[HSE06] AlGaNP (space group #156): unit-cell volume = 121.6 Å³, number of atoms in the cell = 8, volume per atom = 15.20 Å³
[PET-OMat-S (machine-learned potential)] AlPt3Mn2 (space group #99): unit-cell volume = 91.03 Å³, number of formula units Z = 1, volume per atom = 15.17 Å³
[r2SCAN+rVV10] Lu4Ba3O9 (space group #155): unit-cell volume (hexagonal axes, Z = 3) = 767.0 Å³, volume per atom = 15.98 Å³
[MACE-MPA-0 (machine-learned potential)] InAu3 (space group #221): unit-cell volume = 75.79 Å³, number of formula units Z = 1
[r²SCAN] NbMg3O5 (space group #12): unit-cell volume = 389.2 Å³, number of formula units Z = 4
[PBEsol] ordered Sn0.375Ge0.625 (space group #215): unit-cell volume = 216.7 Å³, number of atoms in the cell = 8, volume per atom = 27.08 Å³
[PBEsol] NiZrGe2 (space group #31): unit-cell volume = 126.3 Å³, number of formula units Z = 2, volume per atom = 15.78 Å³
[r2SCANh] Ge7Si8SeS32 (space group P2): unit-cell volume = 1121 Å³, number of atoms in the cell = 48